DFT results

orthorhombic yttrium nickel germanide (YNiGe3) [Cmmm] was studied in HSEsol, where its cell volume V (Z = 4) equals 345.4 Å³.
Within r²SCAN, Sc3Ir4Zn [R-3m] is found to have a cell volume V (hexagonal axes, 24 atoms) of 380.5 Å³.
cubic zinc oxide (ZnO) [I-43m] was studied in r²SCAN, where its cell volume V equals 237.8 Å³ and its number of formula units Z equals 8.
orthorhombic AgAl2MgPt2Zr3 [Amm2] was studied in HSE, where its cell volume V equals 330.8 Å³ and its number of atoms in the cell equals 18.
Within r²SCAN, trigonal Co3NiCu8 intermetallic [P3m1] is found to have a cell volume V (Z = 1) of 134.2 Å³.
Within MACE-MPA-0+D3(BJ) (machine-learned potential), KAg3ZrS4 [P-43m] is found to have a cell volume V (9 atoms) of 238.8 Å³.
cubic silver aluminum germanide (AgAlGe) [F-43m] was studied in DFT-LDA, where its cell volume V equals 221.6 Å³ and its number of atoms in the cell equals 12.
Within r²SCAN, cubic PRhSe [P2_13] is found to have a cell volume V of 197.8 Å³, a number of atoms in the cell of 12 and a volume per atom of 16.48 Å³.
tetragonal NaO2Rb5Te [P4/mmm] was studied in HSE, where its cell volume V (9 atoms) equals 322.2 Å³.
Within r2SCAN+rVV10, monoclinic thallium lead cerium telluride (Tl3Pb2CeTe6) [C2/m] is found to have a cell volume V of 832.3 Å³, a number of formula units Z of 2 and a volume per atom of 34.68 Å³.
L12 Au3Pd was studied in r²SCAN, where its cell volume V equals 67.30 Å³ and its number of atoms in the cell equals 4.
triclinic gallium vanadium oxide (GaV2O5) [P-1] was studied in r2SCAN+U, where its cell volume V equals 492.5 Å³, its number of formula units Z equals 6 and its volume per atom equals 10.26 Å³.
Within GGA-PBEsol, tetragonal Ga4P3Sb [I-42m] is found to have a cell volume V of 350.9 Å³ and a number of formula units Z of 2.
orthorhombic RuCu intermetallic [Pmma] was studied in GGA-PBEsol, where its cell volume V (Z = 2) equals 50.24 Å³.
Within rVV10, monoclinic P4S5 [P2_1] is found to have a cell volume V of 430.2 Å³, a number of formula units Z of 2 and a volume per atom of 23.90 Å³.
hexagonal UPtIn intermetallic [P-62m] was studied in PET-OMat-S (machine-learned potential) (remark: doubtful: it relaxed to a cell whose proportions differ from the given one's by over 8%), where its cell volume V equals 198.3 Å³, its number of atoms in the cell equals 9 and its volume per atom equals 22.03 Å³.